Q: What does r²SCAN give for ZnTi2Te4 (Fd-3m)?
A: The G is 23 GPa and the Young's modulus of elasticity is 61 GPa.

Task: estimate the r²SCAN result for ordered Hf0.5Zr0.5O2 (I4_1md).
Answer: electric field gradient Vzz at Hf 15.4 ×10²¹ V/m², asymmetry parameter of the electric field gradient at Hf 0.03, magnitude of the Hf quadrupole coupling constant 1253 MHz, highest ν_NQR(Hf) 268 MHz, electric field gradient Vzz at Zr 6.01 ×10²¹ V/m² and asymmetry parameter of the electric field gradient at Zr 0.02

Task: estimate the r2SCAN+rVV10 result for C22H32N8O10PtS4 (P-1).
Answer: energy above the convex hull 202 meV/atom, crystal binding energy relative to isolated atoms 4.62 eV/atom, density ρ 2.00 g/cm^3 and E_form (SOC) -0.341 eV/atom

Task: estimate the PBEsol+U result for PtCrTaO6 (P4_2nm).
Answer: ε∞ 7.48, ε_ionic 9.64, index of refraction 2.73, Δn 0.196, sub-bandgap reflectance 0.216 and electronic polarizability αe 15.9 Å³ per formula unit

Task: estimate the r²SCAN result for Cu6GeNbS8 (P63mc) (at 300 K).
Answer: median MFP of heat-carrying phonons 140 nm, median group velocity vg of the heat carriers 2.2 km s⁻¹ and median lifetime of heat-carrying phonons 57 ps

Q: What does r2SCAN+U+rVV10 give for alpha-CoC2O4·2H2O?
A: The effective hole mass along a direction tilted 17° from the normal to the a–b plane is 7.8 mₑ and the mh* (∥ b) is 11 mₑ.

Q: What does HSE give for Rb3Pa2UN6 (C2/m)?
A: The calculated lowest direct bandgap is 2.93 eV.

Task: estimate the r2SCAN+rVV10 result for Y4BiAsTe2 (P2/m).
Answer: C44 58.3 GPa, C55 55.6 GPa, C66 42.4 GPa, C15 -21.2 GPa, C25 20.9 GPa and C35 -1.2 GPa

Q: What does r²SCAN give for La2Ir4Sn3Sb (P-4m2)?
A: The density of states at the Fermi level with spin-orbit coupling is 0.40 per eV per atom.

Task: estimate the r2SCAN with HSE06 band edges result for a Ga-on-Ag antisite (Ga_Ag) in AgGaGeS4 (silver gallium germanium sulfide) (I-4) (remark: further charges may be stable).
Answer: FWHM at 300 K of the luminescence from hole capture by a centre of charge +1 0.49 eV

Q: What does r²SCAN give for BaSc(BO3)2 (R-3)?
A: The C11 is 189 GPa, the C12 is 80.1 GPa, the C13 is 54.9 GPa, the C33 is 83.4 GPa, the C44 is 17.5 GPa and the C14 is 13.0 GPa.

Task: estimate the r2SCAN+rVV10 result for neutral interstitial C (C_i) in Fe2CoNi3 (Cmmm) (36-atom cell).
Answer: density of states N(E) averaged over approximately EF ± 0.4 eV 0.562 states/eV per atom, spin polarization around the Fermi energy -51.14 %, total spin moment per cell 56.6 Bohr magnetons and largest local magnetic moment (spin contribution) 3.052 Bohr magnetons

Q: What does r2SCAN+rVV10 give for PbCl2-type BaBrCl (Pnma)?
A: The energy above the convex hull is 0.0 meV/atom, the crystal binding energy relative to isolated atoms is 4.50 eV/atom and the density ρ is 4.54 g/cm^3.
Experimentally, BaBrCl (Pnma) has a density of 4.5 g/cm³ (Eu-doped).

Task: estimate the HSE12s result for cinnabar CdTe (P3121) (+2.4% shear strain between [11-20] and [0001]).
Answer: calculated smallest direct gap 1.134 eV and 50th-percentile optical transition energy 4.319 eV
In experiments on unstrained CdTe (cubic, F-43m), the band gap is 1.44 eV (direct).

Q: What does r²SCAN give for InAl5N6 (P3m1) (-1% biaxial strain in the (0001) plane)?
A: The average volume per atom is 11.0 Å³ per atom.

Q: What does vdW-DF2 give for Cu2HgSnTe4 (I-4)?
A: The reflectivity at 589 nm is 37.41 %, the index of refraction n for 589 nm light is 3.242, the imaginary part of the refractive index at 589 nm is 1.651, the index of refraction n for 193 nm light is 1.281 and the imaginary part of the refractive index at 193 nm is 2.118.